Calculated properties

Formula & Space group & Case & Method & Remark & Result \\
\hline
Cu$_{2}$HOCl & P4mm, no. 99 & - & optB88-vdW & doubtful: the gap is so narrow that the bands may be inverted & hole conductivity effective mass (directional harmonic mean) 3.479 mₑ \\
Remeika phase Nd$_{3}$Co$_{4}$Sn$_{13}$ & Pm-3n, no. 223 & - & DFT-r2SCAN & - & zz component of the Co electric-field-gradient tensor in its principal axis system 1.59 ×10²¹ V/m²; electric field gradient asymmetry η at the cobalt nucleus 0.00; absolute value of the nuclear quadrupole coupling constant of cobalt 16.1 MHz; maximum cobalt nuclear quadrupole resonance (NQR) frequency 3.46 MHz \\
YRh$_{2}$Sb$_{2}$ & P4/nmm, no. 129 & - & DFT-r2SCAN & - & formation enthalpy -0.8 eV atom⁻¹ \\
Sr$_{2}$BiO$_{4}$ & Pbam, no. 55 & (130) facet & r2SCAN+rVV10 & - & γ$_{surf}$ 0.8 J/m2 \\
Hf$_{2}$AlSi$_{2}$ & Immm, no. 71 & +0.8% biaxial strain parallel to (010) & DFT-r2SCAN & - & average DOS within approximately ±0.2 eV of the Fermi level 0.394 states/eV per atom; E(ε) − E(0) 1.780 meV per atom; mean biaxial stress (tension positive) 2.084 GPa \\
BaCoSbO5 & C2/c & 121Sb Mössbauer spectrum & DFT-r2SCAN & - & δ(Sb) relative to InSb 7.93 mm/s; eQV_zz(Sb) -3.08 mm/s; zz component of the Sb electric-field-gradient tensor in its principal axis system 7.01 ×10²¹ V/m²; electric field gradient asymmetry η at the antimony nucleus 0.47 \\
LuZn$_{2}$ & Imma, no. 74 & (101) facet, terminated by 2 Zn, with 2 Zn beneath & DFT-r2SCAN & - & work function 3.7 eV \\
C12H18O2S & P-1 & - & r2SCAN+rVV10 & - & hole effective mass along the a axis 6.7 mₑ; effective mass of holes at an angle of 7° to [01−1] 27 mₑ; effective mass of holes at an angle of 19° to [011] 36 mₑ \\
BaYCuTe$_{2}$Se & Cmcm, no. 63 & - & r2SCAN+rVV10 & - & average QTAIM atomic volume of Ba 27.3 Å^3; average QTAIM atomic volume of Y 15.6 Å^3; average QTAIM atomic volume of Cu 15.7 Å^3; average QTAIM atomic volume of Te 41.1 Å^3; average QTAIM atomic volume of Se 31.2 Å^3 \\
ordered Hf$_{0.25}$Zr$_{0.25}$Ti$_{0.5}$N & I4/mmm, no. 139 & - & DFT-r2SCAN & - & average DOS within approximately ±0.2 eV of the Fermi level 0.406 states/eV per atom \\
Ag$_{2}$HgSiTeS$_{3}$ & Cm, no. 8 & - & r2SCAN with spin–orbit coupling & The undoped crystal's own electrons and holes change the coefficient by 10 μV/K or more up to 10¹⁸ per cm³ at 600 K and up to 10¹⁹ at 900 K, and the second set's often at heavier doping and lower temperature too. Those values, of which some even have their sign reversed, hang on the gap, and on giving electrons and holes the same relaxation time. r2SCAN usually makes a gap too narrow. HSE06 gives these bands a gap of 1.09 eV & 300 K thermoelectric power (TEP) without doping -521 μV/K; 600 K thermoelectric power (TEP) without doping -262 μV/K; 900 K thermoelectric power (TEP) without doping -190 μV/K \\
MnFe2Pd & P4/nmm & - & DFT-r2SCAN & - & calculated electronic band gap 0.0 eV \\
V$_{5}$Pd$_{7}$ & C2/m, no. 12 & - & TM & doubtful: it includes the strain energy of another functional's geometry & formation enthalpy -0.2 eV atom⁻¹ \\
Fr2LiAcCl6 & Fm-3m & - & r2SCAN+rVV10 & - & energy above the convex hull 27 meV per atom; density ρ 4.68 g/cm^3; DFT+SOC formation energy -2.505 eV atom⁻¹ \\
Zr$_{2}$TiPt & P4/mmm, no. 123 & - & DFT-r2SCAN & - & absolute value of the nuclear quadrupole coupling constant of titanium 23.9 MHz; maximum titanium nuclear quadrupole resonance (NQR) frequency 5.13 MHz \\
ZrW$_{4}$O$_{12}$ & I4/mmm, no. 139 & - & r2SCAN+rVV10 & - & shear modulus 110 GPa; modulus of elasticity 273 GPa \\